Calculated properties

HSE predicts that SrTa2Si2C in P4/mmm has a density of states within about 0.2 eV of the Fermi energy of 0.264 states/eV per atom, a Hill shear modulus of 76.55 GPa, a modulus of elasticity (Hill average) of 195.7 GPa, a second-order elastic constant C11 of 299.4 GPa, a second-order elastic constant C12 of 142.3 GPa and a second-order elastic constant C13 of 63.38 GPa. GGA-PBEsol predicts that C4TiW2Zr in C2/m, monoclinic ((001) plane strained biaxially by +0.8%) has a density of states within about 0.2 eV of the Fermi energy of 0.328 states/eV per atom, an energy difference ΔE with respect to the unstrained lattice of 2.677 meV atom⁻¹ and an average in-plane stress (σxx + σyy)/2 (tensile > 0) of 4.932 GPa. vdW-DF2 gives Ag5Co in Cmmm, orthorhombic (remark: not the ground state) a density of states within about 0.2 eV of the Fermi energy of 0.398 states/eV per atom, a degree of spin polarisation around EF of -29.06 % and a largest atomic spin magnetic moment of 1.793 Bohr magnetons. HSE predicts that CGe3Hf3Sn in P3m1, trigonal has a density of states within about 0.2 eV of the Fermi energy of 0.096 states/eV per atom. v2-sregTM predicts that AgAuBi2Sr2 in P-4m2, tetragonal (+2% uniaxial strain parallel to [100]) has a density of states within about 0.2 eV of the Fermi energy of 0.086 states/eV per atom. r2SCAN+rVV10 gives MnNb2Se6 in C2/m, monoclinic (remark: not the ground state) a density of states within about 0.2 eV of the Fermi energy of 0.250 states/eV per atom, a degree of spin polarisation around EF of -38.20 % and a largest atomic spin magnetic moment of 3.444 Bohr magnetons. mBEEF predicts that Co2Mo in Cmcm, orthorhombic has a density of states within about 0.2 eV of the Fermi energy of 0.974 states/eV per atom. GGA-PBEsol predicts that AmOCl in P4/nmm (+1.5% uniaxial strain along [110]) (remark: doubtful) has a density of states within about 0.2 eV of the Fermi energy of 1.570 states/eV per atom and a degree of spin polarisation around EF of 100 %. BEEF-vdW gives Au3Ag2In in P-6m2 (+1.5% shear strain between [11-20] and [0001]) a density of states within about 0.2 eV of the Fermi energy of 0.292 states/eV per atom, an energy difference ΔE with respect to the unstrained lattice of 0.316 meV atom⁻¹ and a stress in shear of 0.320 GPa. HSE gives CsHg in Pm-3m, cubic a density of states within about 0.2 eV of the Fermi energy of 1.193 states/eV per atom, an average Fermi velocity of 4.698 10⁵ m/s, a Hill shear modulus of 2.74 GPa, a modulus of elasticity (Hill average) of 6.92 GPa, a ν_VRH of 0.262 and a polycrystalline longitudinal elastic wave velocity vl of 1.262 km/s. GGA-PBEsol gives Au2Nb3V in P1, triclinic a density of states within about 0.2 eV of the Fermi energy of 0.682 states/eV per atom. AM05 gives CN2Nb2Ta in P-3m1, trigonal a density of states within about 0.2 eV of the Fermi energy of 0.434 states/eV per atom. HSE gives TiNi2Al in Fm-3m a density of states within about 0.2 eV of the Fermi energy of 0.625 states/eV per atom and an average Fermi velocity of 3.843 10⁵ m/s. r²SCAN predicts that Sc4AgGa2In in R-3m (at 12 GPa) has a density of states within about 0.2 eV of the Fermi energy of 0.725 states/eV per atom. r²SCAN predicts that CdSe2Te3Zn4 in C2/m, monoclinic (pressurized to 1.5 GPa) has a density of states within about 0.2 eV of the Fermi energy of 0.224 states/eV per atom. HISS predicts that CaCu4P2 in R-3m has a density of states within about 0.2 eV of the Fermi energy of 0.078 states/eV per atom. LDA predicts that B2Ir2Sn in I4/mmm, tetragonal has a density of states within about 0.2 eV of the Fermi energy of 0.315 states/eV per atom. v2-sregTM predicts that Se2SnTa in P-6m2, hexagonal (-0.75% uniaxial strain parallel to [1-100]) has a density of states within about 0.2 eV of the Fermi energy of 0.407 states/eV per atom and an average Fermi velocity of 5.243 10⁵ m/s. GGA-PBEsol predicts that Fe5SiSn4 in P4/mmm, tetragonal has a density of states within about 0.2 eV of the Fermi energy of 0.586 states/eV per atom, a degree of spin polarisation around EF of 16.70 % and a largest atomic spin magnetic moment of 0.209 Bohr magnetons. LDA predicts that the (100) surface of NiSi3Sr in I4mm, tetragonal (film thickness 10.4 Å) has a density of states within about 0.2 eV of the Fermi energy of 0.433 states/eV per atom. r2SCAN+SOC predicts that Mo4NbPt2Ru in P-4m2, tetragonal has a density of states within about 0.2 eV of the Fermi energy of 0.715 states/eV per atom. HSE predicts that full-Heusler Ga2LiRh has a density of states within about 0.2 eV of the Fermi energy of 0.290 states/eV per atom and an average Fermi velocity of 10.62 10⁵ m/s. GGA-PBEsol gives CuIn3Pd4 in P4/mmm, tetragonal a density of states within about 0.2 eV of the Fermi energy of 0.355 states/eV per atom. GGA-PBEsol predicts that Mo4NbTi in F-43m, cubic has a density of states within about 0.2 eV of the Fermi energy of 0.811 states/eV per atom, a Hill shear modulus of 61.64 GPa, a modulus of elasticity (Hill average) of 169.4 GPa, a second-order elastic constant C11 of 288.9 GPa, a second-order elastic constant C12 of 191.0 GPa and a second-order elastic constant C44 of 71.94 GPa.